First-principles data

[r2SCAN meta-GGA] Cs3K2GeO3(NH)(NH2) (space group Pc): conventional cell volume = 607.0 Å³, number of atoms in the cell = 28